r2SCAN meta-GGA predicts that Ruddlesden-Popper Sr2TiO4 has a rms displacement along one axis at 298 K (Sr) of 0.079 Å, a rms displacement along one axis at 298 K (Ti) of 0.063 Å and a rms displacement along one axis at 298 K (O) of 0.087 Å. r2SCAN+rVV10 predicts that LiPbCeSe3 (P21/m) has an electrons per atom (filled shells, Pb 6s) of 1.9, a band centre from the valence band top (filled shells, Pb 6s) of -7.66 eV, an electrons per atom (filled shells, Pb 6p) of 1.6, an electrons per atom (filled shells, Ce 5d) of 1.7, an electrons per atom (filled shells, Ce 4f) of 1.2 and a band centre from the valence band top (filled shells, Ce 4f) of -0.22 eV. r2SCAN meta-GGA predicts that the (010) surface of Ca2LaRuO6 (Pc) has a surface ionization energy of 5.37 eV. r2SCAN+rVV10 with HSE06 band edges gives Mg at the Cu position in orthorhombic TlCuThSe3 (Cmcm) (remark: further charges may be stable) a unpaired electrons (charge +1) of 0.00 and a unpaired electrons (charge 0) of 1. r2SCAN meta-GGA predicts that the (211) facet of orthorhombic CaRhIn4 (Pmma) has a surface energy of 0.85 J/m². r2SCAN+rVV10 gives Sr2NiRhGe2 (Ibam) a nearest neighbours (Ni–Ge) of 2.37 Å, a nearest neighbours (Rh–Ge) of 2.44 Å and a nearest neighbours (Sr–Ge) of 3.11 Å. r2SCAN meta-GGA predicts that hexagonal Hf4GeSiC2 (P-6m2) has a nearest neighbours (Hf–C) of 2.27 Å, a nearest neighbours (Hf–Si) of 2.80 Å and a nearest neighbours (Hf–Ge) of 2.84 Å. PBEsol+DMFT at 600 K with a fixed double counting gives tetragonal V3Te2 (I4/mmm) a magnetic ions' share of the states at the poorer edge of the gap by DMFT, taken as 0 if there is no gap or a wide band sets it of 0.00 %. r2SCAN meta-GGA predicts that Mg4Mo3WN8 (Imm2) (-2% biaxial strain in the (001) plane) has a lattice constant a of 2.854 Å, a lattice constant b of 20.64 Å, a lattice constant c of 5.091 Å, a density of 7.543 g/cm³, a mean distance to the nearest neighbour of 2.100 Å and a shortest distance from N to its first shell of neighbours of 2.095 Å. PET-OMAD-S (machine-learned potential) gives HfRhPdAg (Pmmm) a shear modulus (Hill average) of 81.89 GPa, a Young's modulus (Hill average) of 213.1 GPa, a highest zone-centre vibration of the computed cell of 208.7 cm⁻¹, a Poisson's ratio (Hill average) of 0.301, a longitudinal speed of sound in a polycrystal of 4.684 km/s and a transverse speed of sound in a polycrystal of 2.500 km/s. r2SCAN+rVV10 with HSE06 band edges predicts that Pm-3m AuZn(111) on Cmcm DyCl3(010) (remark: this method failed a lab check: a barrier's change between two metals on one substrate; 4f levels left out) has an electron barrier of 0.53 eV and a hole barrier of 4.26 eV. TM predicts that the (010) facet of monoclinic Ge2Bi2Se5 (Cm) (5.7 Å film) (remark: doubtful: it includes the strain energy of another functional's geometry) has a surface energy of 0.16 J/m². r2SCAN meta-GGA gives Y5Au2In (I4/mcm) a states at Fermi level with spin-orbit coupling of 1.08 per eV per atom. r2SCAN meta-GGA predicts that orthorhombic Pd2ZrTe4 (Cmcm) has a field gradient Vzz (Pd) of -3.73 ×10²¹ V/m², a field gradient's asymmetry (Pd) of 0.37, a quadrupole coupling size (Pd) of 59.6 MHz, a highest NQR line (Pd) of 17.4 MHz, a field gradient Vzz (Zr) of -6.07 ×10²¹ V/m² and a field gradient's asymmetry (Zr) of 0.46. r2SCAN meta-GGA predicts that tetragonal Zr2NiPdCu2Al2 (P-4m2) has an absorption of a small sphere in water (400 to 700 nm) of 14 μm²/μm³ and an absorption of a small sphere in water (700 to 1350 nm) of 5.8 μm²/μm³. r2SCAN meta-GGA predicts that tetragonal CrCoNi2 (I-4m2) has a unscreened plasma energy of free electrons of 4.66 eV, a least unscreened plasma energy over polarisations of 4.27 eV, a lowest plasmon of 11.76 eV, a plasmonic quality −ε1/ε2 at 633 nm of 0.12, a sunlight absorbed by an opaque piece of 34 % and a daylight through a 10 nm film of 13 %. HSE06 hybrid DFT gives F at the S position in monoclinic Rb2GeS3 (C2/m) (site 4i at 0.39 0 0.59) a transition level above valence band (+1/-1) of 2.33 eV and a transition level below conduction band (+1/-1) of 1.06 eV. r2SCAN meta-GGA gives orthorhombic ScCoB2 (Pnma) a states at the Fermi level per eV per atom of its element (Sc 3d) of 0.14, a states at the Fermi level per eV per atom of its element (Co 3d) of 0.49 and a states at the Fermi level per eV per atom of its element (B 2p) of 0.091. DFT (PBEsol) predicts that tetragonal LaNiCuAl2 (P4/nmm) has a calculated band gap of 0.00 eV. r2SCAN+rVV10 predicts that amorphous SiCN:H (64 at.% Si, 20 at.% C, 8 at.% N and 8 at.% H, density 2.433 g/cm³) (remark: a learned potential made the glass; this method failed its lab check; its conductivities tend to be low) has a Allen-Feldman thermal conductivity (100 K) of 0.390 W/(m K), a Allen-Feldman thermal conductivity (150 K) of 0.558 W/(m K), a Allen-Feldman thermal conductivity (200 K) of 0.664 W/(m K), a Allen-Feldman thermal conductivity (250 K) of 0.732 W/(m K), a Allen-Feldman thermal conductivity (400 K) of 0.831 W/(m K) and a Allen-Feldman thermal conductivity (500 K) of 0.860 W/(m K). r2SCAN meta-GGA gives TaNbAu2 (Pmma) an absorption of a small sphere in water (400 to 700 nm) of 14 μm²/μm³ and an absorption of a small sphere in water (700 to 1350 nm) of 4.9 μm²/μm³. r2SCAN+SOC predicts that electron transport in tetragonal YCuOS (P4/nmm) has a Seebeck coefficient at 600 K (doping 1e+18 per cm³) of -469 μV/K, a Seebeck coefficient at 600 K (doping 1e+19 per cm³) of -275 μV/K and a Seebeck coefficient at 600 K (doping 1e+20 per cm³) of -114 μV/K. r2SCAN meta-GGA gives orthorhombic Mg8Ag2In (Imm2) a mean Bader basin volume (Mg) of 9.1 Å³, a mean Bader basin volume (Ag) of 52.4 Å³ and a mean Bader basin volume (In) of 54.4 Å³. r2SCAN+rVV10 with HSE06 band edges predicts that K at the Ba position in orthorhombic Ba4SeS3 (Cmmm) (site 4g at 0.24 0 0, in the growth that favours it most) (remark: further charges may be stable) has a formation energy with Fermi level at valence band top (charge +1) of 1.53 eV, a formation energy with Fermi level at valence band top (charge 0) of 0.91 eV and a formation energy with Fermi level at valence band top (charge -1) of 1.45 eV. r2SCAN+rVV10 predicts that the MgO(100) (Fm-3m)/BeS(100) (F-43m) interface has a work of separation of 1.32 J/m², a shortest distance across of 1.57 Å and an interface dipole of -2.28 eV. r2SCAN meta-GGA gives rhombohedral CsZn2BO3Cl2 (R32) a volume of 23.1 Å³ per atom. r2SCAN meta-GGA gives monoclinic Cs2KTl3I6 (Cm) a calculated band gap of 3.31 eV. SevenNet-l3i5 (machine-learned potential) predicts that Bi4As2Se3S (Cm) has a shear modulus (Hill average) of 8.72 GPa, a Young's modulus (Hill average) of 22.65 GPa, a highest zone-centre vibration of the computed cell of 243.8 cm⁻¹, an energy of mixing from Bi2AsS2 and Bi2AsSe2 in the C2/m structure of 0.803 meV/atom, a Poisson's ratio (Hill average) of 0.299 and a longitudinal speed of sound in a polycrystal of 2.066 km/s. r2SCAN with HSE06 band edges predicts that Ba at the K position in orthorhombic KCuZrSe3 (Cmcm) has a transition level above valence band (+1/0) of 1.01 eV and a transition level below conduction band (+1/0) of 0.00 eV. When unstrained PbFe0.5Nb0.5O3 (alloy, rhombohedral perovskite, R3) is measured, the ordered moment is 0.8 μB (polycrystal, for Fe, 77 K, neutron diffraction). r2SCAN meta-GGA predicts that Pb2FeNbO6 (Fm-3m) (+2.4% uniaxial strain along [110]) (remark: not the ground state) has a largest spin moment on one atom of 4.137 μB, an energy relative to the unstrained cell of 4.596 meV/atom and a uniaxial stress, positive in tension of 4.924 GPa. r2SCAN+rVV10 predicts that C9H6Cl2N2S (P21/c) has an electrons per atom (filled shells, C 2p) of 2.7, a band centre from the valence band top (filled shells, C 2p) of -5.77 eV, an electrons per atom (filled shells, H 1s) of 0.6, a band centre from the valence band top (filled shells, H 1s) of -7.08 eV, an electrons per atom (filled shells, N 2p) of 3.7 and a band centre from the valence band top (filled shells, N 2p) of -5.37 eV. r2SCAN+SOC gives antiperovskite Mn3IrN an orbital moments (spins along c, N) of -0.003 μB, an orbital moments (spins along a, Ir) of 0.025 μB and an orbital moments (spins along a, N) of -0.001 μB.